compound; space group; functional; result
neodymia; P-3m1, #164; r2SCAN meta-GGA; "hole mass (in the ab plane) 2.6 m_e; hole mass (along c) 1.2 m_e"
Cs5IBr4; Immm, #71; r2SCAN+rVV10; "hole mass (along b) 0.55 m_e; hole mass (along a) 29 m_e"
RbLuO2; P63/mmc, #194; r2SCAN meta-GGA; "hole mass (in the ab plane) 1.6 m_e; hole mass (along c) 19 m_e"
Ca2Y3Si3O13; P63/m, #176; r2SCAN meta-GGA; "hole mass (in the ab plane) 10 m_e; hole mass (along c) 3.9 m_e"
Sr2Al(CO3)F5; P21/c, #14; r2SCAN meta-GGA; hole mass (along a) 2.5 m_e
LaCrWO6; P-31c, #163; r2SCAN+U; "hole mass (in the ab plane) 4.8 m_e; hole mass (along c) 4.9 m_e"
CaGa4O7; Pmn21, #31; r2SCAN meta-GGA; "hole mass (along c) 2.2 m_e; hole mass (along a) 13 m_e; hole mass (along b) 36 m_e"
RbK2MoO4; Fmm2, #42; r2SCAN+U; "hole mass (along a) 9.1 m_e; hole mass (along c) 10 m_e; hole mass (along b) 42 m_e"
Cs2(SH)I; P21/m, #11; r2SCAN+rVV10; "hole mass (at 3° from the normal to the bc plane) 2.6 m_e; hole mass (along b) 5.1 m_e; hole mass (at 3° from c) 6.2 m_e"
NiAuF6; R-3, #148; r2SCAN+U; "hole mass (in the ab plane) 5.8 m_e; hole mass (along c) 3.8 m_e"
BaGa2Se4; Cccm, #66; r2SCAN+rVV10; "hole mass (along b) 0.76 m_e; hole mass (along a) 1.1 m_e; hole mass (along c) 1.2 m_e"
CePaSi2O8; I-4m2; r2SCAN meta-GGA; hole mass (in the ab plane) 31 m_e
Cs2AgCaBr5; Cmc21, #36; r2SCAN+rVV10; "hole mass (along a) 1.3 m_e; hole mass (along c) 2.6 m_e"
Na4YPu3S8; R-3m; r2SCAN meta-GGA; hole mass (in the ab plane) 34 m_e
C15H11NO3S; P-1, #2; r2SCAN+rVV10; "hole mass (at 21° from the normal to the ac plane) 6.0 m_e; hole mass (at 3° from a) 6.5 m_e"
ZnVF6; P-1, #2; r2SCAN+U; "hole mass (at 10° from [1−10]) 7.9 m_e; hole mass (at 25° from [11−1]) 38 m_e; hole mass (at 10° from [101]) 49 m_e"
K2Hf(PO4)2; P-3, #147; r2SCAN meta-GGA; "hole mass (in the ab plane) 12 m_e; hole mass (along c) 11 m_e"
In2HfI4Br2; C2/m, #12; r2SCAN+rVV10; "hole mass (at 3° from c) 0.51 m_e; hole mass (along b) 1.1 m_e; hole mass (at 3° from the normal to the bc plane) 1.4 m_e"
NbHS2; R3m; r2SCAN+rVV10; "hole mass (in the ab plane) 0.76 m_e; hole mass (along c) 1.9 m_e"
Pb3Ga10GeO20; C2/m, #12; r2SCAN meta-GGA; "hole mass (at 9° from a) 2.0 m_e; hole mass (at 9° from the normal to the ab plane) 9.4 m_e; hole mass (along b) 18 m_e"
Ca2CoPdO5; Cmc21, #36; r2SCAN+U; "hole mass (along c) 3.8 m_e; hole mass (along a) 10 m_e; hole mass (along b) 12 m_e"
orthorhombic yttrium monoaluminate; -; r2SCAN meta-GGA; "hole mass (along a) 1.8 m_e; hole mass (along b) 2.1 m_e; hole mass (along c) 3.8 m_e"
Ba2SrTe3; P-3m1, #164; r2SCAN+rVV10; "hole mass (in the ab plane) 0.67 m_e; hole mass (along c) 0.70 m_e"
calcium closo-dodecaborate; C2/c, #15; r2SCAN meta-GGA; "hole mass (at 11° from [101]) 3.8 m_e; hole mass (at 22° from the normal to the bc plane) 6.3 m_e; hole mass (along b) 8.6 m_e"
K3Pu2ZrTe6; C2/m, #12; r2SCAN+rVV10; "hole mass (along b) 14 m_e; hole mass (at 8° from the normal to the ab plane) 28 m_e"
Sr3U4N9; R3; r2SCAN meta-GGA; "hole mass (in the ab plane) 9.9 m_e; hole mass (along c) 5.7 m_e"
PbLuF5; C2/c, #15; r2SCAN meta-GGA; "hole mass (at 13° from [10−1]) 3.2 m_e; hole mass (at 3° from [101]) 4.5 m_e; hole mass (along b) 8.2 m_e"
CrTa2O6; C2/m, #12; r2SCAN+U; hole mass (along b) 9.4 m_e
K2Ba3Cu2Sb2S10; C2/m; r2SCAN+rVV10; "hole mass (along b) 1.4 m_e; hole mass (at 10° from [10−1]) 3.6 m_e; hole mass (at 22° from [101]) 8.2 m_e"
CaYAgS3; C2/m, #12; r2SCAN meta-GGA; "hole mass (along b) 0.30 m_e; hole mass (along c) 0.67 m_e; hole mass (normal to the bc plane) 30 m_e"
silver pyrotungstate; P-1, #2; r2SCAN meta-GGA; "hole mass (at 2° from [01−1]) 1.4 m_e; hole mass (at 11° from [111]) 3.7 m_e; hole mass (at 13° from the normal to the bc plane) 12 m_e"
LiUO2(PO4)·4H2O; P4/n; r2SCAN+rVV10; hole mass (in the ab plane) 7.0 m_e